Computed values

Al2GaBAs4 (P-42m) by GFN1-xTB (tight binding) => volume of the conventional unit cell 158.6 Å³, number of atoms in the cell 8
HfZr2PdNi3As4 (Pm) by SevenNet-l3i5 (machine-learned potential) => volume of the conventional unit cell (Z = 1) 184.9 Å³
Ba4Tb2Cd3S10 (Cmc21) by r2SCAN+rVV10 => volume of the conventional unit cell (Z = 4) 1981 Å³
Cd3Be3Se2Te4 (Cm) by r²SCAN => volume of the conventional unit cell 636.1 Å³, number of formula units Z 2
TaHfC2 (P-3m1) by DFT-LDA => volume of the conventional unit cell (Z = 1) 47.76 Å³, volume per atom 11.94 Å³
Fe8Li3ZnGe4 (I4/mmm) by HSE (remark: doubtful: the cell isn't fully relaxed) => volume of the conventional unit cell (Z = 2) 447.2 Å³, volume per atom 13.97 Å³
Rb2PtSe2 (Immm) by r²SCAN => volume of the conventional unit cell (Z = 2) 295.1 Å³
RbYbBr3 (Pnma) by r²SCAN => volume of the conventional unit cell 702.0 Å³, number of atoms in the cell 20, volume per atom 35.10 Å³
BaMn2Ti2O7 (Imm2) by r2SCAN+U => volume of the conventional unit cell (Z = 2) 321.4 Å³, volume per atom 13.39 Å³
La(OH)Se·2H2O (Amm2) by r2SCAN+rVV10 => volume of the conventional unit cell (20 atoms) 242.0 Å³
Ti3PtN (Pm-3m) by r²SCAN => volume of the conventional unit cell (Z = 1) 67.90 Å³
Cs3LiMoWO8 (P3m1) by AM05 => volume of the conventional unit cell (14 atoms) 280.0 Å³
α-bismuth tetratitanate by HSE => volume of the conventional unit cell 833.0 Å³, number of atoms in the cell 68
C2H6AlBr3Te (Pbcm) by r2SCAN+rVV10 => volume of the conventional unit cell (Z = 4) 916.8 Å³
Ta5Mn3 (P-4m2) by r²SCAN => volume of the conventional unit cell 131.3 Å³, number of atoms in the cell 8
wurtzite GaSb (P63mc) by GGA-PBE => volume of the conventional unit cell (Z = 2) 119.7 Å³
Hf4Zr2TiN8 (I4/mmm) by r²SCAN => volume of the conventional unit cell 360.0 Å³, number of formula units Z 2, volume per atom 12.00 Å³
MgCu2SbS4 (I-42m) by vdW-DF3-opt1 => volume of the conventional unit cell 336.1 Å³, number of atoms in the cell 16
Tl6VNbO8 (Amm2) by MACE-MPA-0 (machine-learned potential) (remark: doubtful: it relaxed to a cell whose proportions differ from the given one's by over 8%) => volume of the conventional unit cell (32 atoms) 796.7 Å³
AgNpO4 (P21/c) by r²SCAN => volume of the conventional unit cell 331.7 Å³, number of formula units Z 4
PtLi8 (I4/mmm) by GGA-PBEsol => volume of the conventional unit cell (18 atoms) 299.1 Å³, volume per atom 16.61 Å³
Sr2Mg3PtZn4 (P4mm) by GGA-PBEsol => volume of the conventional unit cell (Z = 1) 219.2 Å³, volume per atom 21.92 Å³
Cu2GaAlTe4 (I-4) by GGA-PBE => volume of the conventional unit cell 450.4 Å³, number of atoms in the cell 16
Li (Im-3m) by GGA-PBE => volume of the conventional unit cell 40.52 Å³, number of atoms in the cell 2